DFT results

r2SCAN+rVV10 predicts that BaSrZnS3 (space group Pnma) has an average Bader volume of Ba of 26.3 Å^3, an average Bader volume of Sr of 18.6 Å^3, an average Bader volume of Zn of 13.0 Å^3 and an average Bader volume of S of 30.3 Å^3. r²SCAN gives antiperovskite InNd3C an average Bader volume of Nd of 23.3 Å^3, an average Bader volume of In of 46.9 Å^3 and an average Bader volume of C of 18.3 Å^3. r2SCAN+U gives LiTl2CoF6 (lithium thallium cobalt fluoride) (space group #71) an average Bader volume of Li of 3.5 Å^3, an average Bader volume of Tl of 24.0 Å^3, an average Bader volume of Co of 7.2 Å^3 and an average Bader volume of F of 13.2 Å^3. r²SCAN predicts that the Ti-Ni-Zn compound Ti4Ni2Zn5 (space group #10) has an average Bader volume of Ti of 11.3 Å^3, an average Bader volume of Ni of 15.0 Å^3 and an average Bader volume of Zn of 16.8 Å^3. r²SCAN predicts that NaZnSiO4H (space group #19) has an average Bader volume of Na of 9.3 Å^3, an average Bader volume of Zn of 11.0 Å^3, an average Bader volume of H of 1.3 Å^3, an average Bader volume of Si of 2.8 Å^3 and an average Bader volume of O of 16.9 Å^3. r²SCAN gives ZrMoAl (space group Amm2) an average Bader volume of Zr of 15.9 Å^3, an average Bader volume of Mo of 23.1 Å^3 and an average Bader volume of Al of 14.7 Å^3. r2SCAN+rVV10 gives LaScTe2 (lanthanum scandium telluride) (space group #160) an average Bader volume of La of 27.1 Å^3, an average Bader volume of Sc of 12.5 Å^3 and an average Bader volume of Te of 38.8 Å^3. r²SCAN gives Zr2Pd4GaAl (space group P-3m1) an average Bader volume of Zr of 14.1 Å^3, an average Bader volume of Pd of 21.2 Å^3, an average Bader volume of Ga of 14.8 Å^3 and an average Bader volume of Al of 8.6 Å^3. r2SCAN+rVV10 gives Cs2RbAgCl4 (space group Cmcm) an average Bader volume of Cs of 37.5 Å^3, an average Bader volume of Rb of 30.5 Å^3, an average Bader volume of Ag of 24.3 Å^3 and an average Bader volume of Cl of 36.7 Å^3. r²SCAN gives the Mg-Pd compound MgPd3 (space group #59) an average Bader volume of Mg of 5.4 Å^3 and an average Bader volume of Pd of 18.6 Å^3. r²SCAN gives Ti3MoC4 (titanium molybdenum carbide) (space group #166) an average Bader volume of Ti of 7.8 Å^3, an average Bader volume of Mo of 10.9 Å^3 and an average Bader volume of C of 11.8 Å^3. r2SCAN+rVV10 predicts that Y2InP (yttrium indium phosphide) (space group #166) has an average Bader volume of Y of 16.9 Å^3, an average Bader volume of In of 40.4 Å^3 and an average Bader volume of P of 29.9 Å^3. r²SCAN gives Ti3AlB4 (space group Pmmm) an average Bader volume of Ti of 9.3 Å^3, an average Bader volume of Al of 13.6 Å^3 and an average Bader volume of B of 10.2 Å^3. r²SCAN predicts that La3Ni2In3 (space group C2/m) has an average Bader volume of La of 24.7 Å^3, an average Bader volume of Ni of 18.2 Å^3 and an average Bader volume of In of 29.8 Å^3. r²SCAN predicts that ordered W0.5Mo0.5Ru3 (space group #187) has an average Bader volume of W of 13.2 Å^3, an average Bader volume of Mo of 12.6 Å^3 and an average Bader volume of Ru of 14.4 Å^3. r²SCAN gives LaFeCoB2 (lanthanum iron cobalt boride) (space group #119) an average Bader volume of La of 20.7 Å^3, an average Bader volume of Fe of 11.4 Å^3, an average Bader volume of Co of 11.6 Å^3 and an average Bader volume of B of 11.6 Å^3. r²SCAN gives HgKAsO4 (space group #82) an average Bader volume of K of 20.6 Å^3, an average Bader volume of Hg of 23.9 Å^3, an average Bader volume of As of 8.2 Å^3 and an average Bader volume of O of 18.0 Å^3. r²SCAN predicts that CaYAgS3 (calcium yttrium silver sulfide) (space group #63) has an average Bader volume of Ag of 18.7 Å^3, an average Bader volume of Ca of 14.2 Å^3, an average Bader volume of Y of 14.4 Å^3 and an average Bader volume of S of 28.2 Å^3. r²SCAN predicts that V4AuGaN2 (vanadium gold gallium nitride) (space group #187) has an average Bader volume of V of 9.4 Å^3, an average Bader volume of Au of 20.9 Å^3, an average Bader volume of Ga of 18.3 Å^3 and an average Bader volume of N of 9.8 Å^3. r²SCAN gives the Ba-In-Ga compound Ba8InGa2 (space group #12) an average Bader volume of Ba of 38.7 Å^3, an average Bader volume of In of 68.8 Å^3 and an average Bader volume of Ga of 56.7 Å^3. r²SCAN gives CuAuSeS3 (space group P21/m) an average Bader volume of Cu of 14.1 Å^3, an average Bader volume of Au of 20.9 Å^3, an average Bader volume of Se of 24.5 Å^3 and an average Bader volume of S of 21.3 Å^3. r²SCAN predicts that cubic antiperovskite CuNi3N has an average Bader volume of Ni of 10.3 Å^3, an average Bader volume of Cu of 12.3 Å^3 and an average Bader volume of N of 7.5 Å^3. r²SCAN gives SrPtSn2Si (strontium platinum tin silicide) (space group #107) an average Bader volume of Sr of 19.3 Å^3, an average Bader volume of Pt of 28.6 Å^3, an average Bader volume of Sn of 24.0 Å^3 and an average Bader volume of Si of 21.1 Å^3. r²SCAN predicts that the Ca-Au-Sn compound Ca2Au2Sn (space group #127) has an average Bader volume of Ca of 13.6 Å^3, an average Bader volume of Au of 30.2 Å^3 and an average Bader volume of Sn of 33.2 Å^3.